When TbErCl₆ in C2 is calculated with r²SCAN+rVV10, the hole density-of-states effective mass is 2.9 m_0, the valence band effective density of states N_v at 300 K is 1.2e+20 cm⁻³ and the energy separation between the two highest valence bands is 0.19 eV.
When GeVTe₄ in Cmc2₁ is calculated with r²SCAN+rVV10, the hole density-of-states effective mass is 1.6 m_0, the valence band effective density of states N_v at 300 K is 5e+19 cm⁻³ and the ΔE to next VB (same spin) is 0.01 eV.
We ran r²SCAN+rVV10 on RbK(NH2)2 in Pm and found that its hole density-of-states effective mass is 3.2 m_0, its valence band effective density of states N_v at 300 K is 1.4e+20 cm⁻³ and its energy separation between the two highest valence bands is 0.23 eV.
When Sn3F8 in P21/c is calculated with r²SCAN+rVV10, the hole density-of-states effective mass is 5.3 m_0, the valence band effective density of states N_v at 300 K is 3e+20 cm⁻³ and the energy separation between the two highest valence bands is 0.00 eV.
When AgBSe₂ in P1̄ is calculated with r²SCAN+rVV10, the hole density-of-states effective mass is 1.2 m_0, the valence band effective density of states N_v at 300 K is 3.2e+19 cm⁻³ and the energy separation between the two highest valence bands is 0.46 eV.
We ran r²SCAN+rVV10 on BaPbI₄ in C2/m and found that its hole density-of-states effective mass is 2.9 m_0, its valence band effective density of states N_v at 300 K is 1.2e+20 cm⁻³ and its energy separation between the two highest valence bands is 0.26 eV.
We ran r²SCAN+rVV10 on NaLiPbSe2 in C2/m and found that its hole density-of-states effective mass is 2.6 m_0, its valence band effective density of states N_v at 300 K is 1e+20 cm⁻³ and its energy separation between the two highest valence bands is 0.19 eV.
When NaUO₃Cl in P2₁/m is calculated with r²SCAN+rVV10, the hole density-of-states effective mass is 5.8 m_0, the valence band effective density of states N_v at 300 K is 3.5e+20 cm⁻³ and the energy separation between the two highest valence bands is 0.10 eV.
We ran r²SCAN+rVV10 on C₇H₇N₂O₈Pr in P1̄ and found that its hole density-of-states effective mass is 15 m_0, its valence band effective density of states N_v at 300 K is 1.5e+21 cm⁻³ and its energy separation between the two highest valence bands is 0.02 eV.
When GdTeBr in Pmmn is calculated with r²SCAN+rVV10, the hole density-of-states effective mass is 1.2 m_0, the valence band effective density of states N_v at 300 K is 3.2e+19 cm⁻³ and the ΔE to next VB (same spin) is 0.32 eV.
When Na₂Sb₅O₃(SCN)₂F₉ in P1̄ is calculated with r²SCAN+rVV10, the hole density-of-states effective mass is 5.8 m_0, the valence band effective density of states N_v at 300 K is 3.5e+20 cm⁻³ and the energy separation between the two highest valence bands is 0.11 eV.
We ran r²SCAN+rVV10 on RhSeBr in C2/m and found that its hole density-of-states effective mass is 2.4 m_0, its valence band effective density of states N_v at 300 K is 9.3e+19 cm⁻³ and its energy separation between the two highest valence bands is 0.20 eV.